Calculated properties

[DFT-r2SCAN] VMnCo4Si2 [R-3m, no. 166]: volumetric mass density = 7.46 g cm⁻³, E_compound − E_competing phases = 8 meV/atom, cohesive energy per atom = 5.01 eV/atom, DOS at the Fermi level = 0.43 per eV per atom
[r²SCAN with spin–orbit coupling] C10H13NO5 [P-1]: band gap Eg including spin-orbit coupling (r2SCAN) = 4.69 eV
[DFT-r2SCAN] NbPd2Pt9 [P4/mmm]: calculated bandgap = 0.00 eV
[DFT-HSE06] Cs2NaScH6 [Fm-3m, no. 225]: calculated bandgap = 4.22 eV
[DFT-HSE06] La2Hf3O9 [C2/m, no. 12]: calculated bandgap = 5.21 eV
[DFT-r2SCAN] MgAu6Al5 [Cmmm]: Au 5d electron count per atom (filled states) = 9.6, occupied Au 5d band centre relative to EF = -6.01 eV, Al 3p electron count per atom (filled states) = 2.5, occupied Al 3p band centre relative to EF = -5.00 eV
[r²SCAN+rVV10] monoclinic HfSe3(10-1) grown on cubic Cs2SnCl6(110), fit 2: interface separation energy = 0.242 J m⁻², shortest nearest-neighbour distance across the interface = 3.01 Å, potential step due to the interface dipole = 0.627 eV
[DFT-r2SCAN] Ta3W2Mo [P3m1, no. 156], (11-20) surface, 4.6 Å thick layer: average DOS within approximately ±0.2 eV of the Fermi level = 1.251 states/eV per atom
[rev-vdW-DF2] HfNbSnS6 [P312, no. 149]: calculated bandgap = 0.00 eV
[r²SCAN+rVV10] tetragonal TaAs(001) grown on orthorhombic As2O5(100): shortest nearest-neighbour distance across the interface = 1.91 Å, potential step due to the interface dipole = -0.66 eV
[vdW-DF2] HfCuZn [Immm]: average DOS within approximately ±0.2 eV of the Fermi level = 0.782 states/eV per atom
[DFT-r2SCAN] Ta3FeN [Cmcm, no. 63]: bulk elastic modulus = 253 GPa
[RPA on RPBE's orbitals, for r²SCAN's lowest face] B20 NiSi [P213]: RPA surface energy = 1.00 J m⁻²
[DFT-r2SCAN] LaAgNb2O7 [P4/mmm, no. 123]: volumetric mass density = 4.93 g cm⁻³, E_compound − E_competing phases = 60 meV/atom, cohesive energy per atom = 6.36 eV/atom
[DFT-r2SCAN] Cs2PdHg2H4 [I4/mmm, no. 139]: H 1s electron count per atom (filled states) = 1.3, barycentre of the filled part of the H 1s band referenced to the valence band edge Ev = -3.60 eV
[r²SCAN+rVV10] sulfuric acid monohydrate ((H3O)HSO4) [P2_1/c, no. 14]: Bader volume averaged over H sites = 1.3 Å³, Bader volume averaged over S sites = 3.5 Å³, Bader volume averaged over O sites = 16.5 Å³